SnAl5La5 [P-6m2] by r²SCAN (remark: metallic, and in good metals electrons carry most of the heat) -> B/G 1.78, speed of longitudinal sound waves 4.33 km/s, shear-wave speed cs 2.45 km/s, vm 2.73 km/s, Debye characteristic temperature 272 K, minimum lattice thermal conductivity 0.58 W/(m·K)